Calculated properties

With r²SCAN, we obtain for Ba$_{5}$Pd$_{2}$Ag in I4/mcm (remark: metallic, and in good metals electrons carry most of the heat) a K/μ of 2.61, a longitudinal sound velocity of 2.40 km s⁻¹, a transverse elastic wave velocity v$_{t}$ of 1.21 km s⁻¹, an average sound velocity of 1.35 km s⁻¹, a characteristic Debye temperature Θ of 120 K and a lower limit of lattice thermal conductivity of 0.24 W/m-K.
With r2SCAN+rVV10, we obtain for anti-Th3P4-type Tb$_{4}$Bi$_{3}$ (remark: metallic, and in good metals electrons carry most of the heat) a K/μ of 1.99, a longitudinal sound velocity of 3.25 km s⁻¹, a transverse elastic wave velocity v$_{t}$ of 1.78 km s⁻¹, an average sound velocity of 1.99 km s⁻¹, a characteristic Debye temperature Θ of 192 K and a lower limit of lattice thermal conductivity of 0.40 W/m-K.
Calculations on WMo$_{3}$ in Cmcm with r²SCAN (remark: metallic, and in good metals electrons carry most of the heat) yield a K/μ of 2.08, a longitudinal sound velocity of 6.12 km s⁻¹, a transverse elastic wave velocity v$_{t}$ of 3.31 km s⁻¹, an average sound velocity of 3.69 km s⁻¹, a characteristic Debye temperature Θ of 439 K and a lower limit of lattice thermal conductivity of 1.1 W/m-K.
Calculations on MgZr$_{4}$Te$_{8}$ in C2/m with r2SCAN+rVV10 (remark: metallic, and in good metals electrons carry most of the heat) yield a K/μ of 1.48, a longitudinal sound velocity of 3.52 km s⁻¹, a transverse elastic wave velocity v$_{t}$ of 2.10 km s⁻¹, an average sound velocity of 2.32 km s⁻¹, a characteristic Debye temperature Θ of 224 K and a lower limit of lattice thermal conductivity of 0.45 W/m-K.
With r²SCAN, we obtain for Ba$_{2}$Sr$_{5}$B$_{4}$S$_{13}$ in C2/c a K/μ of 1.75, a longitudinal sound velocity of 4.45 km s⁻¹, a transverse elastic wave velocity v$_{t}$ of 2.53 km s⁻¹, an average sound velocity of 2.82 km s⁻¹, a characteristic Debye temperature Θ of 291 K and a lower limit of lattice thermal conductivity of 0.64 W/m-K.
Calculations on HgCd3O4 in Pmn21 with r²SCAN yield a K/μ of 8.22, a longitudinal sound velocity of 3.82 km s⁻¹, a transverse elastic wave velocity v$_{t}$ of 1.24 km s⁻¹, an average sound velocity of 1.41 km s⁻¹, a characteristic Debye temperature Θ of 164 K and a lower limit of lattice thermal conductivity of 0.54 W/m-K.
With r²SCAN, we obtain for SrY$_{3}$V$_{4}$O$_{16}$ in P$\bar{4}$m2 a K/μ of 3.20, a longitudinal sound velocity of 6.48 km s⁻¹, a transverse elastic wave velocity v$_{t}$ of 3.05 km s⁻¹, an average sound velocity of 3.43 km s⁻¹, a characteristic Debye temperature Θ of 425 K and a lower limit of lattice thermal conductivity of 1.2 W/m-K.
With r²SCAN, we obtain for Fe$_{5}$Co$_{4}$ in I4/mmm (remark: metallic, and in good metals electrons carry most of the heat) a K/μ of 1.80, a longitudinal sound velocity of 6.44 km s⁻¹, a transverse elastic wave velocity v$_{t}$ of 3.64 km s⁻¹, an average sound velocity of 4.05 km s⁻¹, a characteristic Debye temperature Θ of 535 K and a lower limit of lattice thermal conductivity of 1.5 W/m-K.
With r²SCAN, we obtain for Y5CoZn4 in P4/mmm (remark: metallic, and in good metals electrons carry most of the heat) a K/μ of 1.73, a longitudinal sound velocity of 4.54 km s⁻¹, a transverse elastic wave velocity v$_{t}$ of 2.59 km s⁻¹, an average sound velocity of 2.88 km s⁻¹, a characteristic Debye temperature Θ of 306 K and a lower limit of lattice thermal conductivity of 0.69 W/m-K.
Calculations on PdVTe$_{4}$ in Cm with r2SCAN+rVV10 (remark: metallic, and in good metals electrons carry most of the heat) yield a K/μ of 2.26, a longitudinal sound velocity of 2.83 km s⁻¹, a transverse elastic wave velocity v$_{t}$ of 1.49 km s⁻¹, an average sound velocity of 1.67 km s⁻¹, a characteristic Debye temperature Θ of 168 K and a lower limit of lattice thermal conductivity of 0.37 W/m-K.
Calculations on Tb$_{2}$Ni$_{5}$C$_{3}$ in P4/mbm with r²SCAN (remark: metallic, and in good metals electrons carry most of the heat) yield a K/μ of 2.25, a longitudinal sound velocity of 5.68 km s⁻¹, a transverse elastic wave velocity v$_{t}$ of 3.00 km s⁻¹, an average sound velocity of 3.36 km s⁻¹, a characteristic Debye temperature Θ of 428 K and a lower limit of lattice thermal conductivity of 1.2 W/m-K.
Calculations on SrAgAu in C2/m with r²SCAN (remark: metallic, and in good metals electrons carry most of the heat) yield a K/μ of 2.76, a longitudinal sound velocity of 3.08 km s⁻¹, a transverse elastic wave velocity v$_{t}$ of 1.52 km s⁻¹, an average sound velocity of 1.71 km s⁻¹, a characteristic Debye temperature Θ of 174 K and a lower limit of lattice thermal conductivity of 0.40 W/m-K.
With r2SCAN+U, we obtain for U2(C2O4)F6·2H2O in C2/c a K/μ of 1.83, a longitudinal sound velocity of 4.19 km s⁻¹, a transverse elastic wave velocity v$_{t}$ of 2.36 km s⁻¹, an average sound velocity of 2.62 km s⁻¹, a characteristic Debye temperature Θ of 348 K and a lower limit of lattice thermal conductivity of 0.99 W/m-K.
With r²SCAN, we obtain for Gd3MnAlS7 in P63 a K/μ of 1.72, a longitudinal sound velocity of 4.69 km s⁻¹, a transverse elastic wave velocity v$_{t}$ of 2.68 km s⁻¹, an average sound velocity of 2.98 km s⁻¹, a characteristic Debye temperature Θ of 321 K and a lower limit of lattice thermal conductivity of 0.73 W/m-K.
Calculations on TaCoRhGa in F-43m with r²SCAN (remark: metallic, and in good metals electrons carry most of the heat) yield a K/μ of 2.73, a longitudinal sound velocity of 5.20 km s⁻¹, a transverse elastic wave velocity v$_{t}$ of 2.58 km s⁻¹, an average sound velocity of 2.89 km s⁻¹, a characteristic Debye temperature Θ of 357 K and a lower limit of lattice thermal conductivity of 0.99 W/m-K.
With r²SCAN, we obtain for Ag$_{2}$PdF$_{4}$ in I4/mmm a K/μ of 6.93, a longitudinal sound velocity of 3.02 km s⁻¹, a transverse elastic wave velocity v$_{t}$ of 1.05 km s⁻¹, an average sound velocity of 1.20 km s⁻¹, a characteristic Debye temperature Θ of 144 K and a lower limit of lattice thermal conductivity of 0.47 W/m-K.
Calculations on Pr5Sn3 in I4/mcm with r²SCAN (remark: metallic, and in good metals electrons carry most of the heat) yield a K/μ of 2.40, a longitudinal sound velocity of 3.41 km s⁻¹, a transverse elastic wave velocity v$_{t}$ of 1.77 km s⁻¹, an average sound velocity of 1.98 km s⁻¹, a characteristic Debye temperature Θ of 186 K and a lower limit of lattice thermal conductivity of 0.38 W/m-K.
Calculations on Cu$_{2}$ZnSiSe$_{2}$S$_{2}$ in C2 with r²SCAN yield a K/μ of 2.29, a longitudinal sound velocity of 5.16 km s⁻¹, a transverse elastic wave velocity v$_{t}$ of 2.71 km s⁻¹, an average sound velocity of 3.03 km s⁻¹, a characteristic Debye temperature Θ of 336 K and a lower limit of lattice thermal conductivity of 0.81 W/m-K.
With r2SCAN+U+rVV10, we obtain for W$_{6}$PCl$_{17}$ in C2 a K/μ of 1.67, a longitudinal sound velocity of 2.42 km s⁻¹, a transverse elastic wave velocity v$_{t}$ of 1.40 km s⁻¹, an average sound velocity of 1.55 km s⁻¹, a characteristic Debye temperature Θ of 161 K and a lower limit of lattice thermal conductivity of 0.35 W/m-K.
Calculations on TiVRh in Cmmm with r²SCAN (remark: metallic, and in good metals electrons carry most of the heat) yield a K/μ of 2.15, a longitudinal sound velocity of 5.97 km s⁻¹, a transverse elastic wave velocity v$_{t}$ of 3.20 km s⁻¹, an average sound velocity of 3.57 km s⁻¹, a characteristic Debye temperature Θ of 438 K and a lower limit of lattice thermal conductivity of 1.2 W/m-K.
Calculations on BeAs$_{2}$ in P2$_{1}$/c with r²SCAN yield a K/μ of 1.35, a longitudinal sound velocity of 5.57 km s⁻¹, a transverse elastic wave velocity v$_{t}$ of 3.40 km s⁻¹, an average sound velocity of 3.75 km s⁻¹, a characteristic Debye temperature Θ of 417 K and a lower limit of lattice thermal conductivity of 0.96 W/m-K.
Calculations on Hf$_{4}$Ga$_{3}$ in P6/mmm with r²SCAN (remark: metallic, and in good metals electrons carry most of the heat) yield a K/μ of 1.27, a longitudinal sound velocity of 4.67 km s⁻¹, a transverse elastic wave velocity v$_{t}$ of 2.89 km s⁻¹, an average sound velocity of 3.19 km s⁻¹, a characteristic Debye temperature Θ of 359 K and a lower limit of lattice thermal conductivity of 0.83 W/m-K.
With r2SCAN+rVV10, we obtain for Sn$_{5}$O$_{6}$ in P2$_{1}$/c a K/μ of 1.19, a longitudinal sound velocity of 3.46 km s⁻¹, a transverse elastic wave velocity v$_{t}$ of 2.18 km s⁻¹, an average sound velocity of 2.39 km s⁻¹, a characteristic Debye temperature Θ of 276 K and a lower limit of lattice thermal conductivity of 0.65 W/m-K.
With r²SCAN, we obtain for CuMg$_{2}$(PO$_{4}$)$_{2}$ in P$\bar{1}$ a K/μ of 1.84, a longitudinal sound velocity of 6.75 km s⁻¹, a transverse elastic wave velocity v$_{t}$ of 3.79 km s⁻¹, an average sound velocity of 4.21 km s⁻¹, a characteristic Debye temperature Θ of 563 K and a lower limit of lattice thermal conductivity of 1.6 W/m-K.